PET-MAD-S 1.6 (machine-learned potential) run on anatase TiO2, +1.5% axial strain in the [110] direction finished: total energy per atom referenced to zero strain = 1.293 meV per atom, uniaxial normal stress (compression negative) = 2.433 GPa
r2SCAN run on triclinic InGa3Sn [No. 2] (remark: metallic, and in good metals electrons carry most of the heat) finished: bulk/shear modulus ratio = 4.44, longitudinal wave velocity = 2.83 km/s, transverse sound velocity = 1.18 km/s, Debye sound velocity vD = 1.33 km/s, T_Debye = 141 K, minimum lattice thermal conductivity = 0.37 W/m-K
r²SCAN+rVV10 run on cubic Ag3Pb2Si3P6 (110) [No. 217] finished: WF = 4.96 eV
r2SCAN run on IrSbAs [P21/c] finished: energy separation between the two highest valence bands = 0.00 eV